{"compound": "intermetallic Nb2Cu", "space_group": "P4/nmm", "method": "r²SCAN", "unscreened plasma energy of the conduction electrons [eV]": 4.92, "lowest unscreened intraband plasma energy over electric-field directions [eV]": 4.16, "ħω of the lowest plasmon [eV]": 12.03, "plasmonic quality factor −ε1/ε2 at 633 nm": 0.08, "solar absorptance of an opaque sample [%]": 38, "visible light transmission (VLT) through a 10 nm film [%]": 16}